Simulation summary

## PCl3 in P6_3
r2SCAN+D4 results
volume of the conventional unit cell: 238.3 Å³
number of atoms in the cell: 8

## SrMnO6S in P2_1/m
r2SCAN+U results
unit-cell volume: 231.8 Å³
number of formula units Z: 2
volume per atom: 12.88 Å³

## LiAuBr2 in R-3m
DFT (PBEsol) results
cell volume V (hexagonal axes, Z = 3): 261.6 Å³

## NiMnSe3S in Cm
rev-vdW-DF2 results
unit cell volume: 217.9 Å³
number of formula units Z: 2

## VB2 in P63/mmc
r2SCAN+rVV10 results
volume of the conventional unit cell: 99.00 Å³
number of atoms in the cell: 12
volume per atom: 8.250 Å³

## PtSe2 in P-3m1
MS2 results
unit-cell volume: 70.74 Å³
number of atoms in the cell: 3

## CrSrP in P4/nmm
r2SCAN meta-GGA results
volume of the conventional unit cell: 130.4 Å³
number of formula units Z: 2

## Zn3PdRh2 in P4/mmm
HSE06 hybrid DFT results
volume of the conventional unit cell (Z = 1): 81.78 Å³
volume per atom: 13.63 Å³

## CuGePTe in R3m
r2SCAN meta-GGA results
unit cell volume (hexagonal axes, 12 atoms): 277.3 Å³

## InGaAsSb in Cm
r2SCAN+rVV10 results
unit-cell volume: 453.5 Å³
number of formula units Z: 4

## Co4Nb5Ge in P1
r2SCAN meta-GGA results
unit cell volume (Z = 2): 294.2 Å³

## Ir6VHf in Fm-3m
DFT (PBEsol) results
unit cell volume: 460.2 Å³
number of formula units Z: 4
volume per atom: 14.38 Å³

## Ga3RhCa in I4mm
DFT (PBEsol) results
conventional cell volume: 187.5 Å³
number of atoms in the cell: 10
volume per atom: 18.75 Å³

## InAl3Sr4 in Pm
r2SCAN+D4 results
cell volume V (8 atoms): 302.7 Å³

## TlPd2Lu2 in P4/mbm
r2SCAN meta-GGA results
unit cell volume: 209.7 Å³
number of atoms in the cell: 10
volume per atom: 20.97 Å³

## ZnCd4Se5 in R3m
r2SCAN+rVV10 results
volume of the unit cell (hexagonal axes): 816.0 Å³
number of formula units Z: 3

## wurtzite MgS
DFT (PBE) results
unit-cell volume: 94.21 Å³
number of atoms in the cell: 4

## MoO2F2 in R3m
r2SCAN meta-GGA results
cell volume (hexagonal axes): 735.8 Å³
number of atoms in the cell: 45
volume per atom: 16.35 Å³

## rock-salt TiN in Fm-3m
DFT-LDA results
unit cell volume (8 atoms): 72.59 Å³

## SnNb in Cmcm
DFT (PBEsol) results
unit cell volume (24 atoms): 482.0 Å³

## TlLi2Se2 in I4/mmm
DFT (PBEsol) results
cell volume: 211.7 Å³
number of formula units Z: 2
volume per atom: 21.17 Å³

## SnSiO4 in I-4
GAM results
volume of the unit cell (12 atoms): 220.8 Å³
volume per atom: 18.40 Å³

## α-quartz SiO2
r2SCAN meta-GGA results
volume of the unit cell (9 atoms): 113.9 Å³
volume per atom: 12.66 Å³

## Hg9Ni2K in P6/mmm
MACE-MPA-0 (machine-learned potential) results
unit-cell volume (Z = 1): 302.1 Å³

## C14H11NO2S in P-1
r2SCAN+rVV10 results
unit cell volume (58 atoms): 567.8 Å³

## V2Ba3O8 in R-3m
rVV10 results
unit-cell volume (hexagonal axes): 629.8 Å³
number of formula units Z: 3

## Nb2CaO6 in Pbcn
vdW-DF2 results
volume of the unit cell: 485.6 Å³
number of formula units Z: 4
volume per atom: 13.49 Å³

## AlGa2InAs4 in I-4
MACE-MPA-0 (machine-learned potential) results
conventional cell volume: 400.9 Å³
number of formula units Z: 2

## LuZrSn4 in I41md
r2SCAN meta-GGA results
unit cell volume (Z = 4): 576.5 Å³
volume per atom: 24.02 Å³

## ZnCaPI in R3m
PW91+U results
volume of the conventional unit cell (hexagonal axes, Z = 3): 341.4 Å³

## Zn2CaSb2 in P-3m1
SevenNet-l3i5 (machine-learned potential) results
cell volume V (5 atoms): 131.1 Å³

## NiCoO2 in R-3m
PBE+U results
unit cell volume (hexagonal axes, Z = 3): 114.0 Å³